crystal & symmetry & method & result \\
\hline
LaHfSbO5 & P21/c & r2SCAN+rVV10 & volume of the unit cell (32 atoms) 441.6 Å³; volume per atom 13.80 Å³ \\
TaWOs & P4mm, no. 99 & r2SCAN meta-GGA & cell volume V (Z = 2) 95.76 Å³ \\
LiHF & C2/m, no. 12 & PET-MAD-S 1.6 (machine-learned potential) & volume of the unit cell (12 atoms) 107.1 Å³ \\
In2SeS & Cm & r2SCAN+D3(BJ) & cell volume 203.2 Å³; number of formula units Z 2; volume per atom 25.40 Å³ \\
YGaCO & R$\bar{3}$m, no. 166 & SevenNet-0 (machine-learned potential) & unit-cell volume (hexagonal axes) 333.4 Å³; number of atoms in the cell 24 \\
Sr$_4$ScTaO$_8$ & Cmmm, no. 65 & r2SCAN meta-GGA & unit-cell volume (Z = 2) 410.5 Å³ \\
LaLi$_2$ & P6/mmm, no. 191 & PET-MAD-S 1.6 (machine-learned potential) & conventional cell volume (Z = 1) 79.61 Å³ \\
Cu$_2$ZnSnS$_4$ (CZTS) & Pmn2$_1$, no. 31 & r2SCAN meta-GGA & volume of the conventional unit cell (16 atoms) 317.3 Å³; volume per atom 19.83 Å³ \\
ScH2Br & P-6m2 & r2SCAN meta-GGA & unit-cell volume (Z = 4) 217.8 Å³ \\
CuNi4B4 & #71 & DFT (PBE) & volume of the unit cell (Z = 2) 155.2 Å³; volume per atom 8.620 Å³ \\
Cu$_2$GaAlO$_4$ & C2/m, no. 12 & MACE-MPA-0 (machine-learned potential) & volume of the unit cell 174.3 Å³; number of formula units Z 2 \\
Sc$_2$GeSe$_4$ & Fd$\bar{3}$m, no. 227 & r2SCAN+rVV10 & cell volume (Z = 8) 1428 Å³ \\
PtPdZn$_4$ & C2/m, no. 12 & r2SCAN meta-GGA & unit cell volume 168.2 Å³; number of formula units Z 2; volume per atom 14.02 Å³ \\
TaMo$_2$ & Fmmm, no. 69 & DFT (PBE) & volume of the conventional unit cell (12 atoms) 198.2 Å³ \\
BaTa(PO$_4$)$_2$ & C2/m, no. 12 & r2SCAN meta-GGA & volume of the conventional unit cell 351.1 Å³; number of atoms in the cell 24 \\
YbFeO3 & R3c & r2SCAN meta-GGA & conventional cell volume (hexagonal axes) 345.6 Å³; number of atoms in the cell 30 \\
BaRhSi$_2$ & R$\bar{3}$m, no. 166 & DFT (PBEsol) & unit cell volume (hexagonal axes) 254.2 Å³; number of formula units Z 3; volume per atom 21.18 Å³ \\
TlCoO$_2$ & Cmc2$_1$, no. 36 & r2SCAN meta-GGA & volume of the conventional unit cell 872.6 Å³; number of atoms in the cell 48 \\
CaPbTi$_2$O$_6$ & Pmm2, no. 25 & N12 & volume of the conventional unit cell (10 atoms) 129.0 Å³; volume per atom 12.90 Å³ \\
Fe5Si & Cmmm & HSE06 hybrid DFT & cell volume 148.0 Å³; number of formula units Z 2 \\
Ca2Ni3CuSnSi & P3m1 & r2SCAN+rVV10 & unit cell volume (8 atoms) 146.5 Å³ \\
Cs$_2$Rb$_3$KBr$_6$ & Cmmm, no. 65 & SevenNet-l3i5 (machine-learned potential) & unit cell volume (24 atoms) 922.4 Å³ \\
TiMnO3 & R3c & rigid-ion Morse (force field) & cell volume V (hexagonal axes, Z = 6) 322.6 Å³ \\
BaSn & P6$_3$/mmc, no. 194 & r2SCAN meta-GGA & cell volume V 174.0 Å³; number of atoms in the cell 4 \\
Ba$_2$MnSb$_2$O & I$\bar{4}$m2, no. 119 & r2SCAN meta-GGA & unit-cell volume (Z = 4) 709.4 Å³; volume per atom 29.56 Å³ \\
Hf$_2$ZrMoSi$_2$ & Fmm2, no. 42 & r2SCAN meta-GGA & cell volume V 420.2 Å³; number of formula units Z 4 \\
ordered Si$_{2.5}$Ge$_{0.5}$N$_4$ & Pm, no. 6 & SevenNet-l3i5+D3(BJ) (machine-learned potential) & conventional cell volume 150.4 Å³; number of atoms in the cell 14; volume per atom 10.75 Å³ \\
Mo$_2$FeB$_2$ (molybdenum iron boride) & P4/mbm, no. 127 & r2SCAN meta-GGA & unit cell volume 105.2 Å³; number of atoms in the cell 10; volume per atom 10.52 Å³ \\
PbSnS$_2$ & Pmm2, no. 25 & DFT-LDA & cell volume 96.70 Å³; number of atoms in the cell 4 \\
CaRuIrP2 & I-4m2 & r2SCAN meta-GGA & unit cell volume (Z = 2) 159.0 Å³; volume per atom 15.90 Å³ \\
WNi$_2$Al & Fm$\bar{3}$m, no. 225 & PET-OMat-S (machine-learned potential) & volume of the conventional unit cell (Z = 4) 206.0 Å³ \\
SnZrTi2O8 & P-4m2 & MACE-MPA-0 (machine-learned potential) & volume of the conventional unit cell (Z = 1) 133.4 Å³ \\